First-principles data

Li2MgSiC2 [I-42d, #122]; r2SCAN; unit cell volume 236.4 Å³; number of formula units Z 4
iron [Fm-3m, #225]; SevenNet-0 (machine-learned potential); unit cell volume (4 atoms) 42.66 Å³